DFT results

## TaNb4B6 in Cmmm
DFT-r2SCAN results
bandgap calculated with spin–orbit coupling (SOC): 0.00 eV

## manganese palladium antimonide MnPd$_5$Sb in #123
DFT-r2SCAN results
bandgap calculated with spin–orbit coupling (SOC): 0.00 eV

## Ba3VPO8 in R-3m, random alloy
DFT-HSE06 results
bandgap calculated with spin–orbit coupling (SOC): 5.34 eV

## BaAuCmSe$_3$ in #63
r2SCAN+rVV10 results
bandgap calculated with spin–orbit coupling (SOC): 1.56 eV

## ScZr$_3$C$_2$Te$_2$ in #156
DFT-r2SCAN results
bandgap calculated with spin–orbit coupling (SOC): 0.00 eV

## PdTe$_2$Se in #2
DFT-HSE06 results
bandgap calculated with spin–orbit coupling (SOC): 0.00 eV

## Si$_{2.611}$Te$_{0.389}$N$_4$ in #176, random-alloy phase
DFT-HSE06 results
remark: The cell didn't keep the structure that is given, since its atoms moved up to 1.3 Å from their sites, so its values are those of a distorted form
bandgap calculated with spin–orbit coupling (SOC): 2.19 eV

## Ca(HF)(AsF$_6$)$_2$ in #14
DFT-HSE06 results
bandgap calculated with spin–orbit coupling (SOC): 8.05 eV

## Mo(Se$_{0.6365}$Te$_{0.3635}$)$_2$ in #160, random-alloy phase
DFT-HSE06 results
bandgap calculated with spin–orbit coupling (SOC): 1.36 eV
theoretical minimum direct band gap: 1.72 eV
theoretical bowing constant of the band gap: -0.10 eV

## orthorhombic platinum monosilicide in #62
DFT-r2SCAN results
bandgap calculated with spin–orbit coupling (SOC): 0.00 eV
measured: band gap 0 eV (B31, a metal, no gap)

## La4Pt3Sn in Pmm2
DFT-r2SCAN results
bandgap calculated with spin–orbit coupling (SOC): 0.00 eV

## Ba2Pt4GeSb3 in P-4m2
DFT-r2SCAN results
bandgap calculated with spin–orbit coupling (SOC): 0.00 eV